Calculated properties

At the r2SCAN+U level, monoclinic Cu₃HgMnSbO₆ (C2, No. 5) shows a density of 6.69 g/cm³ and an energy above competing phases of 88 meV/atom.
At the DFT (r2SCAN) level, monoclinic NbVO₅ (Cm, No. 8) shows a density of 4.05 g/cm³, an energy above competing phases of 68 meV/atom and a cohesive energy of 6.27 eV/atom.